Simulation summary

When cubic quadruple perovskite PbMn7O12 is calculated with r2SCAN+U, the reflectance (450 nm) is 14 %, the reflectance (550 nm) is 18 %, the reflectance (633 nm) is 19 % and the reflectance (650 nm) is 18 %.